DFT-r2SCAN predicts that ruthenium-99 Mössbauer spectra of RuCdSr2O6 [C2/m, no. 12] has a chemical isomer shift of Ru relative to ruthenium metal of 0.30 mm/s, a ruthenium nuclear quadrupole coupling e²Qq of 0.30 mm/s, a zz component of the Ru electric-field-gradient tensor in its principal axis system of 3.92 ×10²¹ V/m² and a Ru quadrupolar asymmetry parameter ηQ of 0.46. DFT-r2SCAN gives Sn3Pd4 [I4/mmm, no. 139] a mean atomic volume of 17.9 Å3/atom.